{"compound": "HgZn3S4 (mercury zinc sulfide)", "space_group": "Pmn21", "method": "r2SCAN", "energy above hull [meV/atom]": 16, "cohesive energy [eV/atom]": 2.87, "density [g/cm³]": 5.19, "formation energy with spin-orbit coupling [eV/atom]": -0.784}
{"compound": "Na3Tm2ScSe6 (sodium thulium scandium selenide)", "space_group": "C2/m", "method": "r2SCAN", "remark": "4f levels left out", "energy above hull [meV/atom]": 3, "density [g/cm³]": 5.30}
{"compound": "Mg6SnO8", "space_group": "Fm-3m", "method": "r2SCAN", "energy above hull [meV/atom]": 64, "cohesive energy [eV/atom]": 5.11, "density [g/cm³]": 4.19, "formation energy with spin-orbit coupling [eV/atom]": -2.692}
{"compound": "Ac2ScInO6", "space_group": "P21/c", "method": "r2SCAN", "energy above hull [meV/atom]": 0.0, "cohesive energy [eV/atom]": 6.36, "density [g/cm³]": 8.24, "formation energy with spin-orbit coupling [eV/atom]": -3.304}
{"compound": "Np(PO4)F", "space_group": "P21/c", "method": "r2SCAN", "energy above hull [meV/atom]": 0.0, "cohesive energy [eV/atom]": 6.02, "density [g/cm³]": 6.13, "formation energy with spin-orbit coupling [eV/atom]": -3.161}
{"compound": "Rb3YNb2O8 (rubidium yttrium niobium oxide)", "space_group": "P-3m1", "method": "r2SCAN", "energy above hull [meV/atom]": 0.0, "cohesive energy [eV/atom]": 5.83, "density [g/cm³]": 4.18}
{"compound": "C14H21NO2S", "space_group": "P1", "method": "r2SCAN+rVV10", "energy above hull [meV/atom]": 135, "cohesive energy [eV/atom]": 4.56, "density [g/cm³]": 1.31}
{"compound": "Cd3O2(SO4)", "space_group": "P-1", "method": "r2SCAN", "energy above hull [meV/atom]": 0.0, "cohesive energy [eV/atom]": 3.75, "density [g/cm³]": 5.50}
{"compound": "C10H8Cl2N2O3S2Sb2", "space_group": "P-1", "method": "r2SCAN+rVV10", "energy above hull [meV/atom]": 331, "cohesive energy [eV/atom]": 4.65, "density [g/cm³]": 2.40, "formation energy with spin-orbit coupling [eV/atom]": -0.223}
{"compound": "RbTl2In3Br6 (rubidium thallium indium bromide)", "space_group": "C2/m", "method": "r2SCAN+rVV10", "energy above hull [meV/atom]": 60, "cohesive energy [eV/atom]": 2.83, "density [g/cm³]": 5.03, "formation energy with spin-orbit coupling [eV/atom]": -0.932}
{"compound": "Tl3La2US6 (thallium lanthanum uranium sulfide)", "space_group": "C2/m", "method": "r2SCAN+rVV10", "energy above hull [meV/atom]": 58, "cohesive energy [eV/atom]": 4.93, "density [g/cm³]": 6.46, "formation energy with spin-orbit coupling [eV/atom]": -1.551}
{"compound": "SnS", "space_group": "Cmc21", "measured": "SnS (Pnma): cohesive energy 682 kJ/mol (heats of formation), density 5.08 g/cm³ (288 to 298 K), formation enthalpy -100 kJ/mol (298 K)", "method": "r2SCAN+rVV10", "energy above hull [meV/atom]": 7, "cohesive energy [eV/atom]": 3.79, "density [g/cm³]": 5.07, "formation energy with spin-orbit coupling [eV/atom]": -0.505}
{"compound": "CsCu5Se3", "space_group": "Pmma", "method": "r2SCAN", "energy above hull [meV/atom]": 10, "cohesive energy [eV/atom]": 3.50, "density [g/cm³]": 6.16}
{"compound": "TlGdP2S6", "space_group": "P21", "method": "r2SCAN+rVV10", "energy above hull [meV/atom]": 0.0, "cohesive energy [eV/atom]": 4.16, "density [g/cm³]": 4.38, "formation energy with spin-orbit coupling [eV/atom]": -0.924}
{"compound": "KZnAsCl6", "space_group": "P312", "method": "r2SCAN+rVV10", "energy above hull [meV/atom]": 65, "cohesive energy [eV/atom]": 2.84, "density [g/cm³]": 2.70}
{"compound": "BaPb(SO4)2", "space_group": "Pmc21", "method": "r2SCAN", "energy above hull [meV/atom]": 5, "cohesive energy [eV/atom]": 4.81, "density [g/cm³]": 5.37, "formation energy with spin-orbit coupling [eV/atom]": -1.982}
{"compound": "InIrSe3 (indium iridium selenide)", "space_group": "C2", "method": "r2SCAN+rVV10", "energy above hull [meV/atom]": 63, "cohesive energy [eV/atom]": 4.13, "density [g/cm³]": 7.64, "formation energy with spin-orbit coupling [eV/atom]": -0.460}
{"compound": "Na2Mn2Cl3F3", "space_group": "R32", "method": "r2SCAN+U", "energy above hull [meV/atom]": 41, "density [g/cm³]": 2.93}
{"compound": "Ba2AmS6 (barium americium sulfide)", "space_group": "P42/nmc", "method": "r2SCAN+rVV10", "energy above hull [meV/atom]": 23, "cohesive energy [eV/atom]": 4.53, "density [g/cm³]": 5.08, "formation energy with spin-orbit coupling [eV/atom]": -1.713}
{"compound": "KCdInBr6 (potassium cadmium indium bromide)", "space_group": "P-31c", "method": "r2SCAN+rVV10", "energy above hull [meV/atom]": 20, "cohesive energy [eV/atom]": 2.76, "density [g/cm³]": 4.15}
{"compound": "LiGd2RuO6 (lithium gadolinium ruthenium oxide)", "space_group": "P21/c", "method": "r2SCAN", "energy above hull [meV/atom]": 0.0, "cohesive energy [eV/atom]": 5.97, "density [g/cm³]": 7.47}
{"compound": "SrSbF5", "space_group": "Pbcm", "method": "r2SCAN", "energy above hull [meV/atom]": 0.0, "cohesive energy [eV/atom]": 4.52, "density [g/cm³]": 4.67, "formation energy with spin-orbit coupling [eV/atom]": -3.261}
{"compound": "Rb3Sc2TiSe6 (rubidium scandium titanium selenide)", "space_group": "C2/m", "method": "r2SCAN+rVV10", "energy above hull [meV/atom]": 23, "cohesive energy [eV/atom]": 4.38, "density [g/cm³]": 4.52}
{"compound": "CsRbGa2Br8 (cesium rubidium gallium bromide)", "space_group": "R-3", "method": "r2SCAN+rVV10", "energy above hull [meV/atom]": 11, "cohesive energy [eV/atom]": 3.01, "density [g/cm³]": 3.82}